DFT results

r2SCAN meta-GGA predicts that intermetallic FePt₄Au (P4/mmm) has an absorption of a small sphere in water (400 to 700 nm) of 14 μm²/μm³ and an absorption of a small sphere in water (700 to 1350 nm) of 3.1 μm²/μm³.

r2SCAN meta-GGA gives intermetallic MgMnNiRh (F4̄3m) an absorption of a small sphere in water (400 to 700 nm) of 19 μm²/μm³ and an absorption of a small sphere in water (700 to 1350 nm) of 5.1 μm²/μm³.

r2SCAN meta-GGA predicts that intermetallic HfIr₂ (C2/m) has an absorption of a small sphere in water (400 to 700 nm) of 9.2 μm²/μm³ and an absorption of a small sphere in water (700 to 1350 nm) of 4.8 μm²/μm³.

r2SCAN meta-GGA gives Ca₂LaCu₂Zn₂Si₄ (Immm) an absorption of a small sphere in water (400 to 700 nm) of 12 μm²/μm³ and an absorption of a small sphere in water (700 to 1350 nm) of 7.4 μm²/μm³.